Calculated properties

Al2BiAs (space group I-42d, tetragonal)
functional: derived from AMSET without the carriers' screening of phonons (r2SCAN's bands fitted to HSE06's, with spin-orbit coupling), and from the phonons' Boltzmann equation (r2SCAN+rVV10)
dimensionless figure of merit at 600 K, optimized over hole concentration, with the phonon thermal conductivity scaled from 300 K: 0.173

CuAlSnS4 (space group Imma)
functional: derived from AMSET without the carriers' screening of phonons (r2SCAN's bands fitted to HSE06's, with spin-orbit coupling), and from the phonons' Boltzmann equation (r2SCAN)
dimensionless figure of merit at 600 K, optimized over hole concentration, with the phonon thermal conductivity scaled from 300 K: 0.464